Computed values

| compound | symmetry | method | remark | B/G | longitudinal acoustic velocity [km/s] | transverse sound velocity [km/s] | mean sound velocity v_m [km/s] | Debye temperature θ_D [K] | minimum lattice thermal conductivity κ_min [W m-1 K-1] |
|---|---|---|---|---|---|---|---|---|---|
| Ca4Ag2Au | R-3m | r2SCAN | metallic, and in good metals electrons carry most of the heat | 3.20 | 3.11 | 1.46 | 1.65 | 162 | 0.37 |
| trigonal PdTi3S6 | P-31c, #163 | r2SCAN | metallic, and in good metals electrons carry most of the heat | 1.94 | 5.40 | 2.98 | 3.33 | 377 | 0.92 |